Calculated properties

C16H13ClO2S in P-1, no. 2
functional: r2SCAN+rVV10 shifted to the HSE06 gap
direct optical absorption onset E_onset at 1 μm⁻¹: 3.53 eV
computed blueshift of the absorption onset from the bandgap: 0.05 eV
direct optical absorption onset E_onset at 10 μm⁻¹: 3.60 eV
589 nm absorption coefficient due to k-conserving transitions: 0.00 per μm
ideal solar conversion efficiency of a 0.5 micron thick PV cell without phonon-assisted absorption: 1.2 %

CdSb2O4 in C2/m
functional: r2SCAN+rVV10 shifted to the HSE06 gap
direct optical absorption onset E_onset at 1 μm⁻¹: 3.78 eV
computed blueshift of the absorption onset from the bandgap: 0.41 eV
direct optical absorption onset E_onset at 10 μm⁻¹: 4.13 eV
589 nm absorption coefficient due to k-conserving transitions: 0.00 per μm
ideal solar conversion efficiency of a 0.5 micron thick PV cell without phonon-assisted absorption: 0.5 %

Sr2ZnSnO5 in Cmc21
functional: r2SCAN shifted to the HSE06 gap
direct optical absorption onset E_onset at 1 μm⁻¹: 3.60 eV
computed blueshift of the absorption onset from the bandgap: 0.15 eV
direct optical absorption onset E_onset at 10 μm⁻¹: 5.11 eV
589 nm absorption coefficient due to k-conserving transitions: 0.00 per μm
ideal solar conversion efficiency of a 0.5 micron thick PV cell without phonon-assisted absorption: 0.9 %

C18H15Cl3O2 in P-1, no. 2
functional: r2SCAN+rVV10 shifted to the HSE06 gap
direct optical absorption onset E_onset at 1 μm⁻¹: 3.18 eV
computed blueshift of the absorption onset from the bandgap: 0.00 eV
direct optical absorption onset E_onset at 10 μm⁻¹: 3.20 eV
589 nm absorption coefficient due to k-conserving transitions: 0.00 per μm
ideal solar conversion efficiency of a 0.5 micron thick PV cell without phonon-assisted absorption: 3.0 %

cesium hydride CsH3 in Cmcm, no. 63
functional: r2SCAN shifted to the HSE06 gap
direct optical absorption onset E_onset at 1 μm⁻¹: 3.92 eV
computed blueshift of the absorption onset from the bandgap: 0.02 eV
direct optical absorption onset E_onset at 10 μm⁻¹: 4.14 eV
589 nm absorption coefficient due to k-conserving transitions: 0.00 per μm
ideal solar conversion efficiency of a 0.5 micron thick PV cell without phonon-assisted absorption: 0.1 %

Br2ClMnTl in P4/mmm, no. 123
functional: r2SCAN+U+rVV10 shifted to the HSE06 gap
direct optical absorption onset E_onset at 1 μm⁻¹: 4.69 eV
computed blueshift of the absorption onset from the bandgap: 0.43 eV
direct optical absorption onset E_onset at 10 μm⁻¹: 5.03 eV
589 nm absorption coefficient due to k-conserving transitions: 0.00 per μm
ideal solar conversion efficiency of a 0.5 micron thick PV cell without phonon-assisted absorption: 0.0 %

ClLuSe in Pmmn, no. 59
functional: r2SCAN+rVV10 shifted to the HSE06 gap
direct optical absorption onset E_onset at 1 μm⁻¹: 4.04 eV
computed blueshift of the absorption onset from the bandgap: 0.97 eV
direct optical absorption onset E_onset at 10 μm⁻¹: 4.13 eV
589 nm absorption coefficient due to k-conserving transitions: 0.00 per μm
ideal solar conversion efficiency of a 0.5 micron thick PV cell without phonon-assisted absorption: 0.1 %

strontium calcium lead bromide SrCa2PbBr8 in P2/m, no. 10
functional: r2SCAN+rVV10 shifted to the HSE06 gap
direct optical absorption onset E_onset at 1 μm⁻¹: 4.71 eV
computed blueshift of the absorption onset from the bandgap: 0.03 eV
direct optical absorption onset E_onset at 10 μm⁻¹: 4.90 eV
589 nm absorption coefficient due to k-conserving transitions: 0.00 per μm
ideal solar conversion efficiency of a 0.5 micron thick PV cell without phonon-assisted absorption: 0.0 %

C12H15NOS in P-1, no. 2
functional: r2SCAN+rVV10 shifted to the HSE06 gap
direct optical absorption onset E_onset at 1 μm⁻¹: 3.32 eV
computed blueshift of the absorption onset from the bandgap: 0.05 eV
direct optical absorption onset E_onset at 10 μm⁻¹: 3.35 eV
589 nm absorption coefficient due to k-conserving transitions: 0.00 per μm
ideal solar conversion efficiency of a 0.5 micron thick PV cell without phonon-assisted absorption: 2.1 %

C6H7N3O in C2/c, no. 15
functional: r2SCAN+rVV10 shifted to the HSE06 gap
direct optical absorption onset E_onset at 1 μm⁻¹: 4.13 eV
computed blueshift of the absorption onset from the bandgap: 0.02 eV
direct optical absorption onset E_onset at 10 μm⁻¹: 4.30 eV
589 nm absorption coefficient due to k-conserving transitions: 0.00 per μm
ideal solar conversion efficiency of a 0.5 micron thick PV cell without phonon-assisted absorption: 0.0 %

Cl4O2Tl2U in C2/m, no. 12
functional: r2SCAN shifted to the HSE06 gap+SOC
direct optical absorption onset E_onset at 1 μm⁻¹: 3.42 eV
computed blueshift of the absorption onset from the bandgap: 0.18 eV
direct optical absorption onset E_onset at 10 μm⁻¹: 4.25 eV
589 nm absorption coefficient due to k-conserving transitions: 0.00 per μm
ideal solar conversion efficiency of a 0.5 micron thick PV cell without phonon-assisted absorption: 1.6 %

rubidium manganese bromide Rb4MnBr6 in R-3c, no. 167
functional: r2SCAN+U+rVV10 shifted to the HSE06 gap
direct optical absorption onset E_onset at 1 μm⁻¹: 5.16 eV
computed blueshift of the absorption onset from the bandgap: 0.45 eV
direct optical absorption onset E_onset at 10 μm⁻¹: 5.69 eV
589 nm absorption coefficient due to k-conserving transitions: 0.00 per μm
ideal solar conversion efficiency of a 0.5 micron thick PV cell without phonon-assisted absorption: 0.0 %

GaGeNaO4 in I-4, no. 82
functional: r2SCAN shifted to the HSE06 gap
direct optical absorption onset E_onset at 1 μm⁻¹: 5.36 eV
computed blueshift of the absorption onset from the bandgap: 0.13 eV
direct optical absorption onset E_onset at 10 μm⁻¹: 5.86 eV
589 nm absorption coefficient due to k-conserving transitions: 0.00 per μm
ideal solar conversion efficiency of a 0.5 micron thick PV cell without phonon-assisted absorption: 0.0 %

Be2PN3 in Cmc21
functional: r2SCAN shifted to the HSE06 gap
direct optical absorption onset E_onset at 1 μm⁻¹: 6.98 eV
computed blueshift of the absorption onset from the bandgap: 0.65 eV
direct optical absorption onset E_onset at 10 μm⁻¹: 7.56 eV
589 nm absorption coefficient due to k-conserving transitions: 0.00 per μm
ideal solar conversion efficiency of a 0.5 micron thick PV cell without phonon-assisted absorption: 0.0 %

DyPtF7 in P21/c
functional: r2SCAN shifted to the HSE06 gap
remark: 4f levels left out
direct optical absorption onset E_onset at 1 μm⁻¹: 4.82 eV
computed blueshift of the absorption onset from the bandgap: 0.19 eV
direct optical absorption onset E_onset at 10 μm⁻¹: 7.03 eV
589 nm absorption coefficient due to k-conserving transitions: 0.00 per μm
ideal solar conversion efficiency of a 0.5 micron thick PV cell without phonon-assisted absorption: 0.0 %

BrH2K in Pmmn, no. 59
functional: r2SCAN+rVV10 shifted to the HSE06 gap
direct optical absorption onset E_onset at 1 μm⁻¹: 6.17 eV
computed blueshift of the absorption onset from the bandgap: 0.04 eV
direct optical absorption onset E_onset at 10 μm⁻¹: 6.56 eV
589 nm absorption coefficient due to k-conserving transitions: 0.00 per μm
ideal solar conversion efficiency of a 0.5 micron thick PV cell without phonon-assisted absorption: 0.0 %

rubidium lead chloride Rb2Pb3Cl8 in C2/m, no. 12
functional: r2SCAN+rVV10 shifted to the HSE06 gap
direct optical absorption onset E_onset at 1 μm⁻¹: 4.72 eV
computed blueshift of the absorption onset from the bandgap: 0.36 eV
direct optical absorption onset E_onset at 10 μm⁻¹: 5.28 eV
589 nm absorption coefficient due to k-conserving transitions: 0.00 per μm
ideal solar conversion efficiency of a 0.5 micron thick PV cell without phonon-assisted absorption: 0.0 %

CsLiTl2Br8 in R32
functional: r2SCAN+rVV10 shifted to the HSE06 gap
direct optical absorption onset E_onset at 1 μm⁻¹: 2.88 eV
computed blueshift of the absorption onset from the bandgap: 0.12 eV
direct optical absorption onset E_onset at 10 μm⁻¹: 3.14 eV
589 nm absorption coefficient due to k-conserving transitions: 0.00 per μm
ideal solar conversion efficiency of a 0.5 micron thick PV cell without phonon-assisted absorption: 6.0 %

CeCsGeS4 in P21/m, no. 11
functional: r2SCAN+rVV10 shifted to the HSE06 gap
direct optical absorption onset E_onset at 1 μm⁻¹: 3.44 eV
computed blueshift of the absorption onset from the bandgap: 0.18 eV
direct optical absorption onset E_onset at 10 μm⁻¹: 5.55 eV
589 nm absorption coefficient due to k-conserving transitions: 0.00 per μm
ideal solar conversion efficiency of a 0.5 micron thick PV cell without phonon-assisted absorption: 0.5 %

barium strontium oxide Ba5SrO6 in C2/m, no. 12
functional: r2SCAN shifted to the HSE06 gap
direct optical absorption onset E_onset at 1 μm⁻¹: 3.67 eV
computed blueshift of the absorption onset from the bandgap: 0.19 eV
direct optical absorption onset E_onset at 10 μm⁻¹: 4.91 eV
589 nm absorption coefficient due to k-conserving transitions: 0.00 per μm
ideal solar conversion efficiency of a 0.5 micron thick PV cell without phonon-assisted absorption: 0.6 %

F8O2SrV2 in C2/m, no. 12
functional: r2SCAN+rVV10 shifted to the HSE06 gap
direct optical absorption onset E_onset at 1 μm⁻¹: 5.33 eV
computed blueshift of the absorption onset from the bandgap: 0.07 eV
direct optical absorption onset E_onset at 10 μm⁻¹: 6.32 eV
589 nm absorption coefficient due to k-conserving transitions: 0.00 per μm
ideal solar conversion efficiency of a 0.5 micron thick PV cell without phonon-assisted absorption: 0.0 %

Br5I2Mg2Rb3 in I4/mmm, no. 139
functional: r2SCAN+rVV10 shifted to the HSE06 gap
direct optical absorption onset E_onset at 1 μm⁻¹: 4.33 eV
computed blueshift of the absorption onset from the bandgap: 0.24 eV
direct optical absorption onset E_onset at 10 μm⁻¹: 5.84 eV
589 nm absorption coefficient due to k-conserving transitions: 0.00 per μm
ideal solar conversion efficiency of a 0.5 micron thick PV cell without phonon-assisted absorption: 0.0 %

C12H12Br2Cl2CuN2 in P-1, no. 2
functional: r2SCAN+rVV10 shifted to the HSE06 gap
direct optical absorption onset E_onset at 1 μm⁻¹: 3.18 eV
computed blueshift of the absorption onset from the bandgap: 0.30 eV
direct optical absorption onset E_onset at 10 μm⁻¹: 3.98 eV
589 nm absorption coefficient due to k-conserving transitions: 0.00 per μm
ideal solar conversion efficiency of a 0.5 micron thick PV cell without phonon-assisted absorption: 1.7 %

C12H8Br2CoN4 in Pnnm, no. 58
functional: r2SCAN+rVV10 shifted to the HSE06 gap
direct optical absorption onset E_onset at 1 μm⁻¹: 3.16 eV
computed blueshift of the absorption onset from the bandgap: 0.52 eV
589 nm absorption coefficient due to k-conserving transitions: 0.00 per μm
ideal solar conversion efficiency of a 0.5 micron thick PV cell without phonon-assisted absorption: 2.6 %